- Rh6Zn5Sn [Cmmm]: DFT (r2SCAN) imaginary part of the dielectric constant due to interband transitions at 3 eV 11, imaginary part of the dielectric constant due to interband transitions at 5 eV 4.4
- Nb1 Ru1 Ta4 [P4/mmm, No. 123]: DFT (r2SCAN) imaginary part of the dielectric constant due to interband transitions at 0.5 eV 70, imaginary part of the dielectric constant due to interband transitions at 0.75 eV 53, imaginary part of the dielectric constant due to interband transitions at 1 eV 43, imaginary part of the dielectric constant due to interband transitions at 1.25 eV 35, imaginary part of the dielectric constant due to interband transitions at 1.5 eV 31, imaginary part of the dielectric constant due to interband transitions at 2 eV 25
- In1 Sn4 Te5 [Immm, No. 71]: r2SCAN+rVV10 imaginary part of the dielectric constant due to interband transitions at 0.5 eV 61, imaginary part of the dielectric constant due to interband transitions at 0.75 eV 25, imaginary part of the dielectric constant due to interband transitions at 1 eV 22, imaginary part of the dielectric constant due to interband transitions at 1.25 eV 38, imaginary part of the dielectric constant due to interband transitions at 1.5 eV 44, imaginary part of the dielectric constant due to interband transitions at 2 eV 46
- Ti4InBiN2 [P-6m2]: DFT (r2SCAN) imaginary part of the dielectric constant due to interband transitions at 3 eV 11, imaginary part of the dielectric constant due to interband transitions at 5 eV 13
- Ca2 Mg1 Sc1 Se4 [P2/m, No. 10]: DFT (r2SCAN) imaginary part of the dielectric constant due to interband transitions at 3 eV 0.20, imaginary part of the dielectric constant due to interband transitions at 5 eV 7.0
- Ag1 Cu4 Pd5 [P4/mmm, No. 123]: DFT (r2SCAN) imaginary part of the dielectric constant due to interband transitions at 0.5 eV 29, imaginary part of the dielectric constant due to interband transitions at 0.75 eV 24, imaginary part of the dielectric constant due to interband transitions at 1 eV 28, imaginary part of the dielectric constant due to interband transitions at 1.25 eV 25, imaginary part of the dielectric constant due to interband transitions at 1.5 eV 23, imaginary part of the dielectric constant due to interband transitions at 2 eV 18
- Ge1 Hf3 Sb2 Zr3 [P-62m, No. 189]: DFT (r2SCAN) imaginary part of the dielectric constant due to interband transitions at 0.5 eV 33, imaginary part of the dielectric constant due to interband transitions at 0.75 eV 39, imaginary part of the dielectric constant due to interband transitions at 1 eV 30, imaginary part of the dielectric constant due to interband transitions at 1.25 eV 40, imaginary part of the dielectric constant due to interband transitions at 1.5 eV 33, imaginary part of the dielectric constant due to interband transitions at 2 eV 25
- Au1 Nd1 Sn1 [P63/mmc, No. 194]: DFT (r2SCAN) imaginary part of the dielectric constant due to interband transitions at 3 eV 12, imaginary part of the dielectric constant due to interband transitions at 5 eV 9.3
- Al1 Ca1 Rh1 Si2 [I-4m2, No. 119]: DFT (r2SCAN) imaginary part of the dielectric constant due to interband transitions at 0.5 eV 20, imaginary part of the dielectric constant due to interband transitions at 0.75 eV 23, imaginary part of the dielectric constant due to interband transitions at 1 eV 25, imaginary part of the dielectric constant due to interband transitions at 1.25 eV 22, imaginary part of the dielectric constant due to interband transitions at 1.5 eV 17, imaginary part of the dielectric constant due to interband transitions at 2 eV 21
- LaIrGe [Pnma]: DFT (r2SCAN) imaginary part of the dielectric constant due to interband transitions at 0.5 eV 63, imaginary part of the dielectric constant due to interband transitions at 0.75 eV 60, imaginary part of the dielectric constant due to interband transitions at 1 eV 49, imaginary part of the dielectric constant due to interband transitions at 1.25 eV 29, imaginary part of the dielectric constant due to interband transitions at 1.5 eV 17, imaginary part of the dielectric constant due to interband transitions at 2 eV 14
- In4 Ni1 Pt2 [R-3m, No. 166]: DFT (r2SCAN) imaginary part of the dielectric constant due to interband transitions at 0.5 eV 100, imaginary part of the dielectric constant due to interband transitions at 0.75 eV 54, imaginary part of the dielectric constant due to interband transitions at 1 eV 25, imaginary part of the dielectric constant due to interband transitions at 1.25 eV 23, imaginary part of the dielectric constant due to interband transitions at 1.5 eV 21, imaginary part of the dielectric constant due to interband transitions at 2 eV 16
- Ca2 Cu3 Ga1 Ge4 [P-4m2, No. 115]: DFT (r2SCAN) imaginary part of the dielectric constant due to interband transitions at 0.5 eV 39, imaginary part of the dielectric constant due to interband transitions at 0.75 eV 25, imaginary part of the dielectric constant due to interband transitions at 1 eV 18, imaginary part of the dielectric constant due to interband transitions at 1.25 eV 11, imaginary part of the dielectric constant due to interband transitions at 1.5 eV 13, imaginary part of the dielectric constant due to interband transitions at 2 eV 16
- Hf2B3 [Cmcm]: DFT (r2SCAN) imaginary part of the dielectric constant due to interband transitions at 3 eV 15, imaginary part of the dielectric constant due to interband transitions at 5 eV 9.2
- Ge1 Sb1 V1 [P4/nmm, No. 129]: DFT (r2SCAN) imaginary part of the dielectric constant due to interband transitions at 3 eV 35, imaginary part of the dielectric constant due to interband transitions at 5 eV 17
- Al10 Fe2 Hf1 [Cmcm, No. 63]: DFT (r2SCAN) imaginary part of the dielectric constant due to interband transitions at 3 eV 23, imaginary part of the dielectric constant due to interband transitions at 5 eV 12
- Ag1 Ti8 Zn3 [P4/mmm, No. 123]: DFT (r2SCAN) imaginary part of the dielectric constant due to interband transitions at 3 eV 11, imaginary part of the dielectric constant due to interband transitions at 5 eV 5.0